SevenNet-0 (machine-learned potential) predicts that 2H-barium nickelate ([0001] axis strained by -3%, remaining dimensions unchanged) has an E_strained − E_unstrained of 7.663 meV per atom and an axial stress under uniaxial loading (tensile positive) of -6.185 GPa.
DFT-PBEsol predicts that stannite Cu2ZnSiTe4 ((110) in-plane biaxial strain of -1.5%) has an E_strained − E_unstrained of 4.103 meV per atom and an average of the two in-plane principal stresses (tension taken as positive) of -1.644 GPa.
CHGNet 0.3.0 (machine-learned potential) gives KGaGeO4 [I-4, no. 82] (uniaxial strain ε = -1% along [110]) an E_strained − E_unstrained of 0.235 meV per atom and an axial stress under uniaxial loading (tensile positive) of -0.441 GPa.
PET-OMat-S (machine-learned potential) predicts that Pt7Ge [Fm-3m, no. 225] (uniaxial strain ε = -1% along [110]) has an E_strained − E_unstrained of 0.564 meV per atom and an axial stress under uniaxial loading (tensile positive) of -1.262 GPa.
PET-OMat-S (machine-learned potential) predicts that Zr5BSn3 [P63/mcm, no. 193] (uniaxial strain ε = +0.5% along [1-100]) has an E_strained − E_unstrained of 0.281 meV per atom and an axial stress under uniaxial loading (tensile positive) of 0.900 GPa.
DFT-PBEsol gives ordered CdS0.25Se0.75 [Pm, no. 6] (biaxially strained by +1.6% in the (001) plane, cell otherwise fixed) an E_strained − E_unstrained of 5.030 meV per atom and an average of the two in-plane principal stresses (tension taken as positive) of 1.790 GPa.
MACE-MPA-0+D3(BJ) (machine-learned potential) gives Ba2OTe [P4/nmm, no. 129] (biaxially strained by -3% in the (001) plane, cell otherwise fixed) an E_strained − E_unstrained of 20.06 meV per atom and an average of the two in-plane principal stresses (tension taken as positive) of -3.559 GPa.
PET-OMat-S (machine-learned potential) predicts that Rh6CuNiAl4 [I4/mmm, no. 139] ((100) in-plane biaxial strain of -1.5%) has an E_strained − E_unstrained of 7.284 meV per atom and an average of the two in-plane principal stresses (tension taken as positive) of -6.027 GPa.
LAK gives cubic copper nitride ((001) in-plane biaxial strain of +0.75%) an E_strained − E_unstrained of 0.772 meV per atom and an average of the two in-plane principal stresses (tension taken as positive) of 1.556 GPa.
DFT-r2SCAN predicts that sinoite (disilicon dinitride oxide) ((010) in-plane biaxial strain of -3%) has an E_strained − E_unstrained of 23.19 meV per atom and an average of the two in-plane principal stresses (tension taken as positive) of -10.48 GPa.
r2SCAN+rVV10 predicts that Al2PSb [R3m] (-3% biaxial strain in the (10-10) plane) has an E_strained − E_unstrained of 20.72 meV per atom and an average of the two in-plane principal stresses (tension taken as positive) of -4.602 GPa.
r2SCAN+D3(BJ) predicts that vanadium pentasulfide (V2S5) [P21/m, no. 11] (biaxially strained by +1% in the (001) plane, cell otherwise fixed) has an E_strained − E_unstrained of 1.634 meV per atom and an average of the two in-plane principal stresses (tension taken as positive) of 1.255 GPa.
DFT-PBEsol gives BaHfSb2O8 [C2/m, no. 12] (biaxially strained by +1.5% in the (001) plane, cell otherwise fixed) an E_strained − E_unstrained of 2.339 meV per atom and an average of the two in-plane principal stresses (tension taken as positive) of 1.779 GPa.
DFT-PBEsol predicts that CaMg2Sb2 [P-3m1] (+3% biaxial strain in the (0001) plane, other dimensions held) has an E_strained − E_unstrained of 16.22 meV per atom and an average of the two in-plane principal stresses (tension taken as positive) of 2.934 GPa.
PET-MAD-S 1.6 (machine-learned potential) predicts that ScAgGa [P-6m2, no. 187] (uniaxial strain ε = +1.5% along [1-100]) has an E_strained − E_unstrained of 1.866 meV per atom and an axial stress under uniaxial loading (tensile positive) of 2.118 GPa.
CHGNet 0.3.0+D3(BJ) (machine-learned potential) gives c-boron nitride ([110], [001] shear strain component = +1.5%) an E_strained − E_unstrained of 0.973 meV per atom and a τ_shear of 3.637 GPa.
DFT-r2SCAN gives rock salt tin selenide [Fm-3m, no. 225] (uniaxial strain ε = -4.5% along [111]) an E_strained − E_unstrained of 8.787 meV per atom and an axial stress under uniaxial loading (tensile positive) of -2.208 GPa.
DFT-HSE06 gives NbMoCr3C2 [Cm] (-1% uniaxial strain along [001]) an E_strained − E_unstrained of 0.592 meV per atom and an axial stress under uniaxial loading (tensile positive) of -1.772 GPa.
SevenNet-0+D3(BJ) (machine-learned potential) gives Li2H4O2BrI [Pmm2, no. 25] (uniaxial strain ε = +0.5% along [001]) an E_strained − E_unstrained of 0.034 meV per atom and an axial stress under uniaxial loading (tensile positive) of 0.160 GPa.
PET-OMat-S (machine-learned potential) gives B2 CoGa ((111) in-plane biaxial strain of -0.75%) an E_strained − E_unstrained of 1.450 meV per atom and an average of the two in-plane principal stresses (tension taken as positive) of -2.608 GPa.
DFT-PBEsol predicts that marcasite iron disulfide [Pnnm, no. 58] ((001) in-plane biaxial strain of +1.5%) has an E_strained − E_unstrained of 6.482 meV per atom and an average of the two in-plane principal stresses (tension taken as positive) of 5.342 GPa.
SevenNet-l3i5 (machine-learned potential) predicts that Hg3Mg5S7Se [P3m1, no. 156] (biaxially strained by +2% in the (0001) plane, cell otherwise fixed) has an E_strained − E_unstrained of 7.150 meV per atom and an average of the two in-plane principal stresses (tension taken as positive) of 2.198 GPa.
GAM gives La3Tl3S3TeSe2 [Cm, no. 8] ([100], [010] shear strain component = +5.4%) an E_strained − E_unstrained of 6.099 meV per atom and a τ_shear of 1.052 GPa.
DFT-r2SCAN predicts that zinc aluminum selenide (ZnAl2Se4) [P-42m, no. 111] (uniaxial strain ε = +1.5% along [110]) has an E_strained − E_unstrained of 1.498 meV per atom and an axial stress under uniaxial loading (tensile positive) of 1.323 GPa.
DFT-PBEsol predicts that CsRbOsO2F4 [Cm, no. 8] ((001) in-plane biaxial strain of -1.5%) has an E_strained − E_unstrained of 1.274 meV per atom and an average of the two in-plane principal stresses (tension taken as positive) of -0.781 GPa.
MACE-MPA-0 (machine-learned potential) predicts that Ga4SnSb2Te [Fmm2, no. 42] ((001) in-plane biaxial strain of +1.6%) has an E_strained − E_unstrained of 2.508 meV per atom and an average of the two in-plane principal stresses (tension taken as positive) of 0.820 GPa.
BEEF-vdW gives Zn4InGaO7 [P63/mmc, no. 194] (biaxially strained by +2.4% in the (0001) plane, cell otherwise fixed) an E_strained − E_unstrained of 12.82 meV per atom and an average of the two in-plane principal stresses (tension taken as positive) of 6.738 GPa.
SevenNet-0 (machine-learned potential) predicts that InGa2Al3N6 [P3m1, no. 156] (biaxially strained by -2.25% in the (0001) plane, cell otherwise fixed) has an E_strained − E_unstrained of 17.07 meV per atom and an average of the two in-plane principal stresses (tension taken as positive) of -10.75 GPa.
PET-OMat-S (machine-learned potential) gives SrAg2AuGa4 [I4/mmm, no. 139] ([001] axis strained by +3.6%, remaining dimensions unchanged) (remark: doubtful: it relaxed to a cell whose proportions differ from the given one's by over 8%) an E_strained − E_unstrained of 5.695 meV per atom and an axial stress under uniaxial loading (tensile positive) of 2.167 GPa.
PET-OMat-S+D3(BJ) (machine-learned potential) gives rutile germanium dioxide [P42/mnm, no. 136] ([001], [110] shear strain component = +2.25%) an E_strained − E_unstrained of 2.141 meV per atom and a τ_shear of 3.140 GPa.
DFT-r2SCAN gives InGa3AsBi3 [Amm2, no. 38] ((001) in-plane biaxial strain of -0.5%) an E_strained − E_unstrained of 0.300 meV per atom and an average of the two in-plane principal stresses (tension taken as positive) of -0.335 GPa.
rMS-RPBEl gives BeZnSeTe [Pmm2] (+1.5% uniaxial strain along [001], other dimensions held) an E_strained − E_unstrained of 1.578 meV per atom and an axial stress under uniaxial loading (tensile positive) of 1.408 GPa.